Computed values

According to r²SCAN+D3(BJ), CdY2O4 in Cmcm has a volume of the unit cell (28 atoms) of 385.9 Å³. At the PBE level, Si5C4Ge in Cm shows a volume of the unit cell (20 atoms) of 249.5 Å³ and a volume per atom of 12.47 Å³.